Calculated properties

Zn3WN4 (space group Pmn21) was studied in ensemble Monte Carlo (on r²SCAN's valleys corrected by HSE06), where its maximum electron drift velocity equals 0.60 10⁷ cm/s, its field E at which electron v_d reaches 90% of v_max equals 1200 kV/cm, its μ_e along the field (Monte Carlo) equals 27 cm2/V·s, its average electron energy at 100 kV/cm equals 0.081 eV, its transient electron drift velocity averaged over the initial 50 nm at 100 kV/cm equals 0.20 10⁷ cm/s and its electron drift velocity under an applied field of 100 kV/cm equals 0.21 10⁷ cm/s. NiCr(PO4)2 (space group No. 1) was studied in HSE06 hybrid DFT, where its theoretical band-gap energy equals 0.94 eV. Within evGW0 from r²SCAN, In2Te2Se (space group No. 9) is found to have a minimum direct band gap (evGW0) of 2.01 eV. Ca2Pd2Al (space group No. 15) was studied in DFT-LDA, where its bulk modulus equals 75 GPa. Ag8GeS6 (space group No. 31) was studied in r²SCAN shifted to the HSE06 gap, where its theoretical E_onset − E_g equals 0.07 eV, its absorption threshold for vertical transitions at α = 10 μm⁻¹ equals 2.85 eV, its direct absorption coefficient at 589 nm equals 5.8 per μm and its theoretical maximum power conversion efficiency of a 0.5 μm thick solar cell from direct absorption equals 30.5 %. CaMnFeC2 (space group I-4m2) was studied in r²SCAN with spin–orbit coupling, where its orbital moment of Fe for a-axis magnetisation equals 0.036 μ_B. Within r2SCAN meta-GGA, Ti6C2ON3 (space group No. 12) is found to have an elastic constant C44 of 200 GPa, an elastic constant C55 of 194 GPa, an elastic constant C66 of 191 GPa, an elastic constant C15 of 1.1 GPa, an elastic constant C25 of 12.4 GPa and an elastic constant C35 of 7.8 GPa. LiPaCl6 (space group No. 12) was studied in r2SCAN meta-GGA, where its r2SCAN band gap without spin-orbit coupling equals 2.77 eV. Within r2SCAN meta-GGA, the HfOsGe (11-21) surface (space group No. 189) is found to have a surface formation energy of 1.81 J/m2. Within derived from the RPA on formation and cohesion (on r²SCAN's orbitals), zinc-blende CdS (space group F-43m) is found to have a heat released on formation per unit weight in the random phase approximation of 1.041 kJ/g. Within GGA-PBEsol, Mn3Mg2STe4 (space group No. 160) (remark: not the ground state) is found to have a lowest zone-center optical phonon frequency (negative if imaginary) of 21.72 cm^-1. Within vdW-DF-cx, karelianite (V2O3) (-3% biaxial strain parallel to (10-10)) is found to have a theoretical band-gap energy of 0.00 eV. Experimentally, unstrained V2O3 (phase not stated) has a band gap of 0.6 eV (approximate, insulating phase below about 150 K). Co3PtCu2 (space group No. 164) was studied in r2SCAN meta-GGA, where its volume per atom equals 11.9 Å³ per atom. In3Te4 (space group No. 166) (+1% (0001) biaxial strain, out-of-plane dimension fixed) was studied in HSE06+D3(BJ), where its electronic density of states near the Fermi level (within about 0.2 eV) equals 0.175 states/eV per atom, its elastic strain energy equals 2.095 meV/atom and its half-trace of the in-plane stress tensor (compression negative) equals 1.148 GPa. Within AMSET without the carriers' screening of phonons (r²SCAN's bands fitted to HSE06's, with spin-orbit coupling), CuHg2AlTe4 (space group No. 82) (temperature: 300, bands: hse06, carriers: electrons, doping: 19) is found to have an electron mobility at room temperature (AMSET) of 810 cm2/V·s, an AMSET electron mobility along the second-best axis at room temperature of 816 cm2/V·s, a polar optical phonon (POP) fraction of intrinsic electron scattering at room temperature of 98 %, an intrinsic electron–polar-phonon scattering rate at room temperature of 25.0 per ps, a μ_e (n = 10¹⁹ cm⁻³, 300 K, AMSET) of 452 cm2/V·s and an n-type electrical conductivity from AMSET at a carrier density of 10¹⁹ cm⁻³ and T = 300 K of 725 S/cm. Within r²SCAN+SOC, the MgZrRh (100) surface (space group No. 62) (slab thickness = 11.1 Å) is found to have an E_vac − E_F of 3.70 eV. Within r2SCAN meta-GGA, Ca2RhPd (space group No. 123) is found to have an average partial charge on calcium by Bader partitioning of 1.29 e, an average partial charge on rhodium by Bader partitioning of -1.38 e and an average partial charge on palladium by Bader partitioning of -1.20 e. Within HSE06 hybrid DFT, a film, in (10-10) orientation, of HfNbCSn (about 8 Å thick, with aluminum in place of the outermost tin) is found to have an E_vac − E_F of 3.85 eV. Within r²SCAN+rVV10 with HSE06 band edges, Sb vacancy in RbSb2Po4 (space group P-1) (site 2i at 0.15 0.2 0.53, in the growth that favours it most) (remark: further charges may be stable) is found to have an E_f(q = 0, E_F = E_VBM) of 0.65 eV, an E_f(q = -1, E_F = E_VBM) of 0.66 eV and an E_f(q = -3, E_F = E_VBM) of 1.64 eV. Within r2SCAN meta-GGA, the Nb2Te3O11 (010) surface (space group No. 18) (top layer O, then Te) is found to have a change in distance of the outermost O atoms from the slab midplane on relaxation of -0.09 angstrom. Within r²SCAN+rVV10 and r²SCAN, rhombohedral MoS2 (remark: signs depend on the cell's orientation) is found to have a piezoelectric coefficient d15 of 0.3 pC/N, a piezoelectric coefficient d22 of -3.1 pC/N, a piezoelectric coefficient d31 of -0.1 pC/N and a piezoelectric coefficient d33 of 2.0 pC/N. Mg7Al10 (space group No. 166) was studied in r2SCAN meta-GGA, where its real permittivity ε′ at 633 nm equals -34 and its imaginary part of the relative permittivity at 633 nm equals 29. Within r²SCAN+rVV10, Sr4SbAsBr2 (space group No. 10) is found to have a principal component of the electric field gradient at the antimony site of 6.45 ×10²¹ V/m², a η_Q(Sb) of 0.45, an unsigned quadrupole coupling constant (QCC) of Sb of 84.7 MHz, a max. NQR freq. (Sb) of 24.5 MHz, a principal component of the electric field gradient at the arsenic site of 4.69 ×10²¹ V/m² and a η_Q(As) of 0.40. Within r2SCAN meta-GGA, Zr5Co2Bi (space group No. 140) is found to have a principal component of the electric field gradient at the cobalt site of -2.68 ×10²¹ V/m², a η_Q(Co) of 0.87, an unsigned quadrupole coupling constant (QCC) of Co of 27.2 MHz, a max. NQR freq. (Co) of 5.35 MHz, a principal component of the electric field gradient at the bismuth site of 13.4 ×10²¹ V/m² and a η_Q(Bi) of 0.00.